Computed values

When In6MoO12 [#148] is calculated with r²SCAN, the F_vib(50 K) is 61 meV per atom, the F_vib(100 K) is 59 meV per atom, the F_vib(200 K) is 49 meV per atom, the F_vib(298 K) is 30 meV per atom, the F_vib(600 K) is -63 meV per atom and the F_vib(1000 K) is -242 meV per atom. We ran r²SCAN on V3Se4 [C2/m] and found that its F_vib(50 K) is 33 meV per atom, its F_vib(100 K) is 31 meV per atom, its F_vib(200 K) is 14 meV per atom, its F_vib(298 K) is -13 meV per atom, its F_vib(600 K) is -139 meV per atom and its F_vib(1000 K) is -365 meV per atom. When AgHg2BS4 [#31] is calculated with r²SCAN, the F_vib(50 K) is 40 meV per atom, the F_vib(100 K) is 33 meV per atom, the F_vib(200 K) is 11 meV per atom, the F_vib(298 K) is -22 meV per atom, the F_vib(600 K) is -161 meV per atom and the F_vib(1000 K) is -403 meV per atom. We ran r2SCAN+rVV10 on CaSc2Se4 [#10] and found that its F_vib(50 K) is 30 meV per atom, its F_vib(100 K) is 26 meV per atom, its F_vib(200 K) is 8 meV per atom, its F_vib(298 K) is -22 meV per atom, its F_vib(600 K) is -157 meV per atom and its F_vib(1000 K) is -395 meV per atom. We ran r2SCAN+rVV10 on SrMgSe2 [#166] and found that its F_vib(50 K) is 26 meV per atom, its F_vib(100 K) is 21 meV per atom, its F_vib(200 K) is 0.0 meV per atom, its F_vib(298 K) is -33 meV per atom, its F_vib(600 K) is -177 meV per atom and its F_vib(1000 K) is -428 meV per atom. We ran r2SCAN+rVV10 on TaF5 [#12] and found that its F_vib(50 K) is 56 meV per atom, its F_vib(100 K) is 53 meV per atom, its F_vib(200 K) is 38 meV per atom, its F_vib(298 K) is 16 meV per atom, its F_vib(600 K) is -93 meV per atom and its F_vib(1000 K) is -292 meV per atom. When gamma-Sn3N4 is calculated with r²SCAN, the F_vib(50 K) is 71 meV per atom, the F_vib(100 K) is 70 meV per atom, the F_vib(200 K) is 62 meV per atom, the F_vib(298 K) is 47 meV per atom, the F_vib(600 K) is -34 meV per atom and the F_vib(1000 K) is -195 meV per atom. We ran r²SCAN on Ba2CuOsO6 [#139] and found that its F_vib(50 K) is 49 meV per atom, its F_vib(100 K) is 47 meV per atom, its F_vib(200 K) is 33 meV per atom, its F_vib(298 K) is 10 meV per atom, its F_vib(600 K) is -98 meV per atom and its F_vib(1000 K) is -300 meV per atom. We ran r²SCAN on Y3NiAlS7 [#173] and found that its F_vib(50 K) is 40 meV per atom, its F_vib(100 K) is 37 meV per atom, its F_vib(200 K) is 23 meV per atom, its F_vib(298 K) is -2 meV per atom, its F_vib(600 K) is -119 meV per atom and its F_vib(1000 K) is -332 meV per atom. When LiYS2 [R-3m] is calculated with r²SCAN, the F_vib(50 K) is 36 meV per atom, the F_vib(100 K) is 34 meV per atom, the F_vib(200 K) is 19 meV per atom, the F_vib(298 K) is -7 meV per atom, the F_vib(600 K) is -126 meV per atom and the F_vib(1000 K) is -345 meV per atom. We ran r2SCAN+U on MnTiO3 [Cmcm] and found that its F_vib(50 K) is 67 meV per atom, its F_vib(100 K) is 65 meV per atom, its F_vib(200 K) is 56 meV per atom, its F_vib(298 K) is 39 meV per atom, its F_vib(600 K) is -50 meV per atom and its F_vib(1000 K) is -222 meV per atom. When Cr(SO4)F [#15] is calculated with r2SCAN+U, the F_vib(50 K) is 92 meV per atom, the F_vib(100 K) is 91 meV per atom, the F_vib(200 K) is 84 meV per atom, the F_vib(298 K) is 71 meV per atom and the F_vib(1000 K) is -147 meV per atom. When Ca2PbSi3O9 [P-1] is calculated with r²SCAN, the F_vib(50 K) is 82 meV per atom, the F_vib(100 K) is 80 meV per atom, the F_vib(200 K) is 72 meV per atom, the F_vib(298 K) is 56 meV per atom, the F_vib(600 K) is -24 meV per atom and the F_vib(1000 K) is -184 meV per atom. We ran r2SCAN+U on YCr(BO3)2 [#148] and found that its F_vib(50 K) is 100 meV per atom, its F_vib(100 K) is 99 meV per atom, its F_vib(200 K) is 94 meV per atom, its F_vib(298 K) is 82 meV per atom, its F_vib(600 K) is 17 meV per atom and its F_vib(1000 K) is -120 meV per atom. When MnAlCr4S8 [#216] is calculated with r²SCAN, the F_vib(50 K) is 46 meV per atom, the F_vib(100 K) is 44 meV per atom, the F_vib(200 K) is 32 meV per atom, the F_vib(298 K) is 12 meV per atom, the F_vib(600 K) is -93 meV per atom and the F_vib(1000 K) is -289 meV per atom. When CaY2S4 [#62] is calculated with r²SCAN, the F_vib(50 K) is 36 meV per atom, the F_vib(100 K) is 33 meV per atom, the F_vib(200 K) is 18 meV per atom, the F_vib(298 K) is -8 meV per atom, the F_vib(600 K) is -130 meV per atom and the F_vib(1000 K) is -351 meV per atom. We ran r²SCAN on K2NiF4-type Ca2SiO4 and found that its F_vib(50 K) is 75 meV per atom, its F_vib(100 K) is 74 meV per atom, its F_vib(200 K) is 69 meV per atom, its F_vib(298 K) is 56 meV per atom, its F_vib(600 K) is -17 meV per atom and its F_vib(1000 K) is -168 meV per atom. When Ni(NO3)3 [Ima2] is calculated with r2SCAN+U, the F_vib(50 K) is 102 meV per atom, the F_vib(100 K) is 100 meV per atom, the F_vib(200 K) is 89 meV per atom, the F_vib(298 K) is 72 meV per atom, the F_vib(600 K) is -10 meV per atom and the F_vib(1000 K) is -167 meV per atom. When Sr2ZnO3 [C2/c] is calculated with r²SCAN, the F_vib(50 K) is 47 meV per atom, the F_vib(100 K) is 45 meV per atom, the F_vib(200 K) is 31 meV per atom, the F_vib(298 K) is 8 meV per atom, the F_vib(600 K) is -102 meV per atom and the F_vib(1000 K) is -305 meV per atom. We ran r²SCAN on HfV2O7 [Pa-3] and found that its F_vib(50 K) is 72 meV per atom, its F_vib(100 K) is 69 meV per atom, its F_vib(200 K) is 58 meV per atom, its F_vib(298 K) is 38 meV per atom, its F_vib(600 K) is -55 meV per atom and its F_vib(1000 K) is -233 meV per atom. We ran r2SCAN+rVV10 on BiMnSe2Br [#62] and found that its F_vib(50 K) is 20 meV per atom, its F_vib(100 K) is 13 meV per atom, its F_vib(200 K) is -14 meV per atom, its F_vib(298 K) is -54 meV per atom, its F_vib(600 K) is -218 meV per atom and its F_vib(1000 K) is -496 meV per atom. We ran r²SCAN on Zr5ZnSb3 [P63/mcm] and found that its F_vib(50 K) is 28 meV per atom, its F_vib(100 K) is 25 meV per atom, its F_vib(200 K) is 5 meV per atom, its F_vib(298 K) is -25 meV per atom, its F_vib(600 K) is -162 meV per atom and its F_vib(1000 K) is -403 meV per atom. When Co2FeAl [P4/mmm] is calculated with r²SCAN, the F_vib(50 K) is 47 meV per atom, the F_vib(100 K) is 46 meV per atom, the F_vib(200 K) is 36 meV per atom, the F_vib(298 K) is 17 meV per atom, the F_vib(600 K) is -81 meV per atom and the F_vib(1000 K) is -270 meV per atom. We ran r²SCAN on KNaSmTaO5 [#129] and found that its F_vib(50 K) is 57 meV per atom, its F_vib(100 K) is 55 meV per atom, its F_vib(200 K) is 42 meV per atom, its F_vib(298 K) is 21 meV per atom, its F_vib(600 K) is -81 meV per atom and its F_vib(1000 K) is -272 meV per atom. When La3PdO6 [#148] is calculated with r²SCAN, the F_vib(50 K) is 50 meV per atom, the F_vib(100 K) is 48 meV per atom, the F_vib(200 K) is 36 meV per atom, the F_vib(298 K) is 16 meV per atom, the F_vib(600 K) is -87 meV per atom and the F_vib(1000 K) is -281 meV per atom. We ran r2SCAN+rVV10 on C4H6CdO2S4 [C2/c] and found that its F_vib(50 K) is 166 meV per atom, its F_vib(100 K) is 164 meV per atom, its F_vib(200 K) is 155 meV per atom, its F_vib(298 K) is 140 meV per atom, its F_vib(600 K) is 68 meV per atom and its F_vib(1000 K) is -68 meV per atom. We ran r²SCAN on Mg5Se4S [#71] and found that its F_vib(50 K) is 33 meV per atom, its F_vib(100 K) is 30 meV per atom, its F_vib(200 K) is 13 meV per atom, its F_vib(298 K) is -15 meV per atom, its F_vib(600 K) is -142 meV per atom and its F_vib(1000 K) is -370 meV per atom. When La2FeAlO6 [#148] is calculated with r2SCAN+U, the F_vib(50 K) is 63 meV per atom, the F_vib(100 K) is 61 meV per atom, the F_vib(200 K) is 51 meV per atom, the F_vib(298 K) is 34 meV per atom, the F_vib(600 K) is -55 meV per atom and the F_vib(1000 K) is -230 meV per atom. When Cs2LiScCl6 [#166] is calculated with r2SCAN+rVV10, the F_vib(50 K) is 27 meV per atom, the F_vib(100 K) is 21 meV per atom, the F_vib(200 K) is -3 meV per atom, the F_vib(298 K) is -37 meV per atom, the F_vib(600 K) is -187 meV per atom and the F_vib(1000 K) is -445 meV per atom. When RhB [#194] is calculated with r²SCAN, the F_vib(50 K) is 61 meV per atom, the F_vib(100 K) is 60 meV per atom, the F_vib(200 K) is 51 meV per atom, the F_vib(298 K) is 34 meV per atom, the F_vib(600 K) is -54 meV per atom and the F_vib(1000 K) is -228 meV per atom. When NiSi2 [Cmce] is calculated with r²SCAN, the F_vib(50 K) is 50 meV per atom, the F_vib(100 K) is 49 meV per atom, the F_vib(200 K) is 39 meV per atom, the F_vib(298 K) is 20 meV per atom, the F_vib(600 K) is -76 meV per atom and the F_vib(1000 K) is -262 meV per atom. When KRh2As2 [#139] is calculated with r²SCAN, the F_vib(50 K) is 30 meV per atom, the F_vib(100 K) is 26 meV per atom, the F_vib(200 K) is 6 meV per atom, the F_vib(298 K) is -24 meV per atom, the F_vib(600 K) is -161 meV per atom and the F_vib(1000 K) is -401 meV per atom.